DFT results

- EuCd2I6 in R-3m: r2SCAN+rVV10 electron DOS effective mass 1.2 m_e, effective density of states in the conduction band at 300 K 3.2e+19 cm⁻³, energy separation to the next conduction band of the same spin 0.03 eV, energy distance to the bottom of the conduction band of opposite spin 0.04 eV, hole eff. mass 10 m_e, density-of-states mass md* for holes 6.0 m_e
- CdO in P63mc: r2SCAN electron DOS effective mass 0.045 m_e, effective density of states in the conduction band at 300 K 2.4e+17 cm⁻³, E_CB2 − E_CB1 2.14 eV, hole eff. mass 2.0 m_e, density-of-states mass md* for holes 3.0 m_e, valence band effective density of states Nv at 300 K 1.3e+20 cm⁻³
- CsVMoF6 in Imma: r2SCAN+U electron DOS effective mass 2.2 m_e, effective density of states in the conduction band at 300 K 8e+19 cm⁻³, energy separation to the next conduction band of the same spin 0.34 eV, energy distance to the bottom of the conduction band of opposite spin 0.10 eV, hole eff. mass 6.3 m_e, density-of-states mass md* for holes 8.0 m_e
- In2GeF6 in Fm-3m: r2SCAN electron DOS effective mass 1.3 m_e, effective density of states in the conduction band at 300 K 3.9e+19 cm⁻³, E_CB2 − E_CB1 0.98 eV, hole eff. mass 3.0 m_e, density-of-states mass md* for holes 7.0 m_e, valence band effective density of states Nv at 300 K 4.6e+20 cm⁻³
- Rb3PuNb2O8 in #164: r2SCAN electron DOS effective mass 5.4 m_e, effective density of states in the conduction band at 300 K 3.1e+20 cm⁻³, energy separation to the next conduction band of the same spin 0.00 eV, energy distance to the bottom of the conduction band of opposite spin 0.87 eV, density-of-states mass md* for holes 23 m_e, valence band effective density of states Nv at 300 K 2.8e+21 cm⁻³
- KYNb6F18 in R3: r2SCAN electron DOS effective mass 38 m_e, effective density of states in the conduction band at 300 K 5.9e+21 cm⁻³, E_CB2 − E_CB1 0.04 eV, density-of-states mass md* for holes 29 m_e, valence band effective density of states Nv at 300 K 3.9e+21 cm⁻³, VB1–VB2 splitting 1.13 eV
- Tl4TeBr2 in I-42d: r2SCAN+rVV10 electron DOS effective mass 0.70 m_e, effective density of states in the conduction band at 300 K 1.5e+19 cm⁻³, E_CB2 − E_CB1 0.60 eV, hole eff. mass 1.3 m_e, density-of-states mass md* for holes 3.2 m_e, valence band effective density of states Nv at 300 K 1.4e+20 cm⁻³
- Gd2MgCoO6 in #148: r2SCAN+U electron DOS effective mass 9.5 m_e, effective density of states in the conduction band at 300 K 7.4e+20 cm⁻³, energy separation to the next conduction band of the same spin 0.42 eV, hole eff. mass 1.6 m_e, density-of-states mass md* for holes 2.1 m_e, valence band effective density of states Nv at 300 K 7.8e+19 cm⁻³
- Rb2Cu2GeCl6 in C2/m: r2SCAN+rVV10 electron DOS effective mass 0.41 m_e, effective density of states in the conduction band at 300 K 6.7e+18 cm⁻³, E_CB2 − E_CB1 1.33 eV, hole eff. mass 2.5 m_e, density-of-states mass md* for holes 3.9 m_e, valence band effective density of states Nv at 300 K 1.9e+20 cm⁻³
- NaPdH2F8 in #2: r2SCAN+rVV10 electron DOS effective mass 8.0 m_e, effective density of states in the conduction band at 300 K 5.7e+20 cm⁻³, energy separation to the next conduction band of the same spin 2.46 eV, energy distance to the bottom of the conduction band of opposite spin 2.32 eV, hole eff. mass 6.0 m_e, density-of-states mass md* for holes 9.4 m_e
- FrPd2O3 in #166: r2SCAN electron DOS effective mass 18 m_e, effective density of states in the conduction band at 300 K 1.9e+21 cm⁻³, E_CB2 − E_CB1 0.00 eV, hole eff. mass 2.5 m_e, density-of-states mass md* for holes 6.5 m_e, valence band effective density of states Nv at 300 K 4.2e+20 cm⁻³
- ScSbO4 in #14: r2SCAN electron DOS effective mass 0.49 m_e, effective density of states in the conduction band at 300 K 8.7e+18 cm⁻³, E_CB2 − E_CB1 0.93 eV, hole eff. mass 1.9 m_e, density-of-states mass md* for holes 1.9 m_e, valence band effective density of states Nv at 300 K 6.5e+19 cm⁻³
- CaMgCo2F8 in #65: r2SCAN+U electron DOS effective mass 32 m_e, effective density of states in the conduction band at 300 K 4.5e+21 cm⁻³, energy separation to the next conduction band of the same spin 0.08 eV, density-of-states mass md* for holes 23 m_e, valence band effective density of states Nv at 300 K 2.8e+21 cm⁻³, ΔE to next VB (same spin) 0.00 eV
- ordered CsGa0.5Al0.5Se2 in #5: r2SCAN+rVV10 electron DOS effective mass 0.83 m_e, effective density of states in the conduction band at 300 K 1.9e+19 cm⁻³, E_CB2 − E_CB1 0.72 eV, hole eff. mass 1.8 m_e, density-of-states mass md* for holes 3.1 m_e, valence band effective density of states Nv at 300 K 1.4e+20 cm⁻³
- Fr2HgCl4 in #139: r2SCAN+rVV10 electron DOS effective mass 0.60 m_e, effective density of states in the conduction band at 300 K 1.2e+19 cm⁻³, E_CB2 − E_CB1 2.88 eV, hole eff. mass 0.60 m_e, density-of-states mass md* for holes 1.6 m_e, valence band effective density of states Nv at 300 K 4.9e+19 cm⁻³
- Co3Sb(PO4)4 in #6: r2SCAN+U electron DOS effective mass 23 m_e, effective density of states in the conduction band at 300 K 2.8e+21 cm⁻³, energy separation to the next conduction band of the same spin 0.11 eV, density-of-states mass md* for holes 17 m_e, valence band effective density of states Nv at 300 K 1.8e+21 cm⁻³, ΔE to next VB (same spin) 0.11 eV